Calculated properties

Compound; Symmetry; Functional; Result
Hf6PtAl2; P-62m; DFT-r2SCAN; "electrons per atom (filled shells, Hf 5d) 3.0; band centre from the Fermi level (filled shells, Hf 5d) -1.73 eV; electrons per atom (filled shells, Pt 5d) 8.7; band centre from the Fermi level (filled shells, Pt 5d) -4.56 eV; electrons per atom (filled shells, Al 3p) 2.4; band centre from the Fermi level (filled shells, Al 3p) -2.31 eV"
La3Pd7Sb4; No. 12; DFT-r2SCAN; "electrons per atom (filled shells, La 5d) 2.1; band centre from the Fermi level (filled shells, La 5d) -2.57 eV; electrons per atom (filled shells, La 4f) 0.2; band centre from the Fermi level (filled shells, La 4f) -1.92 eV; electrons per atom (filled shells, Pd 4d) 9.3; band centre from the Fermi level (filled shells, Pd 4d) -2.91 eV"
Ru2Si; No. 139; DFT-r2SCAN; "electrons per atom (filled shells, Ru 4d) 7.4; band centre from the Fermi level (filled shells, Ru 4d) -3.15 eV; electrons per atom (filled shells, Si 3p) 2.6; band centre from the Fermi level (filled shells, Si 3p) -5.16 eV"
C21H23NO5S; P1; r2SCAN+rVV10; "electrons per atom (filled shells, N 2p) 3.5; band centre from the valence band top (filled shells, N 2p) -4.90 eV; electrons per atom (filled shells, S 3p) 3.9; band centre from the valence band top (filled shells, S 3p) -2.33 eV"
YCu2Zn4; I4/mmm; DFT-r2SCAN; "electrons per atom (filled shells, Y 4d) 3.0; band centre from the Fermi level (filled shells, Y 4d) -2.67 eV; electrons per atom (filled shells, Cu 3d) 9.8; band centre from the Fermi level (filled shells, Cu 3d) -3.12 eV; electrons per atom (filled shells, Zn 3d) 10; band centre from the Fermi level (filled shells, Zn 3d) -7.72 eV"
Sr2Zn3Al4Si; No. 115; DFT-r2SCAN; "electrons per atom (filled shells, Zn 3d) 9.9; band centre from the Fermi level (filled shells, Zn 3d) -7.56 eV; electrons per atom (filled shells, Al 3p) 2.8; band centre from the Fermi level (filled shells, Al 3p) -2.76 eV; electrons per atom (filled shells, Si 3p) 3.2; band centre from the Fermi level (filled shells, Si 3p) -3.50 eV"
TaAu3Zn2; P4/mmm; DFT-r2SCAN; "electrons per atom (filled shells, Ta 5d) 4.1; band centre from the Fermi level (filled shells, Ta 5d) -2.50 eV; electrons per atom (filled shells, Au 5d) 9.7; band centre from the Fermi level (filled shells, Au 5d) -5.26 eV; electrons per atom (filled shells, Zn 3d) 10; band centre from the Fermi level (filled shells, Zn 3d) -7.86 eV"
Y4Ru2Zn; No. 166; DFT-r2SCAN; "electrons per atom (filled shells, Y 4d) 2.1; band centre from the Fermi level (filled shells, Y 4d) -1.77 eV; electrons per atom (filled shells, Ru 4d) 7.6; band centre from the Fermi level (filled shells, Ru 4d) -1.73 eV; electrons per atom (filled shells, Zn 3d) 9.9; band centre from the Fermi level (filled shells, Zn 3d) -7.46 eV"
Mg2NiRuSb2; No. 72; DFT-r2SCAN; "electrons per atom (filled shells, Sb 5p) 4.0; band centre from the Fermi level (filled shells, Sb 5p) -3.78 eV"
La3IrIn; No. 65; DFT-r2SCAN; "electrons per atom (filled shells, In 5s) 1.2; band centre from the Fermi level (filled shells, In 5s) -5.32 eV; electrons per atom (filled shells, In 5p) 2.1; band centre from the Fermi level (filled shells, In 5p) -1.34 eV"
Mg2Rh4InSn; No. 123; DFT-r2SCAN; "electrons per atom (filled shells, Rh 4d) 8.7; band centre from the Fermi level (filled shells, Rh 4d) -2.37 eV; electrons per atom (filled shells, In 5s) 1.2; band centre from the Fermi level (filled shells, In 5s) -6.61 eV; electrons per atom (filled shells, In 5p) 2.4; band centre from the Fermi level (filled shells, In 5p) -3.49 eV"
TlLaTeS; R-3m; r2SCAN+rVV10; "electrons per atom (filled shells, Tl 6s) 1.8; band centre from the valence band top (filled shells, Tl 6s) -5.00 eV; electrons per atom (filled shells, Tl 6p) 1.2; electrons per atom (filled shells, La 5d) 1.8; electrons per atom (filled shells, La 4f) 0.2; band centre from the valence band top (filled shells, La 4f) -1.66 eV"
NASICON-type Na3Fe2(PO4)3; No. 15; r2SCAN+U; "electrons per atom (filled shells, Fe 3d) 5.6; band centre from the valence band top (filled shells, Fe 3d) -5.78 eV; electrons per atom (filled shells, P 3p) 1.0; band centre from the valence band top (filled shells, P 3p) -4.98 eV; electrons per atom (filled shells, O 2p) 5.1; band centre from the valence band top (filled shells, O 2p) -2.75 eV"
Ba2YRhO6; No. 225; DFT-r2SCAN; "electrons per atom (filled shells, Ba 5p) 5.9; band centre from the Fermi level (filled shells, Ba 5p) -11.53 eV; electrons per atom (filled shells, Y 4d) 1.4; band centre from the Fermi level (filled shells, Y 4d) -3.36 eV; electrons per atom (filled shells, Rh 4d) 6.6; band centre from the Fermi level (filled shells, Rh 4d) -4.39 eV"
Y2(CN2)NCl; No. 65; DFT-r2SCAN; "electrons per atom (filled shells, Y 4d) 1.4; band centre from the valence band top (filled shells, Y 4d) -2.97 eV; electrons per atom (filled shells, C 2p) 1.9; band centre from the valence band top (filled shells, C 2p) -6.21 eV; electrons per atom (filled shells, N 2p) 4.0; band centre from the valence band top (filled shells, N 2p) -3.43 eV"
ordered BaRhGe0.5Si0.5; No. 99; r2SCAN+rVV10; "electrons per atom (filled shells, Ba 5p) 6.0; band centre from the Fermi level (filled shells, Ba 5p) -14.12 eV; electrons per atom (filled shells, Rh 4d) 8.4; band centre from the Fermi level (filled shells, Rh 4d) -3.07 eV; electrons per atom (filled shells, Ge 4s) 1.6; band centre from the Fermi level (filled shells, Ge 4s) -8.82 eV"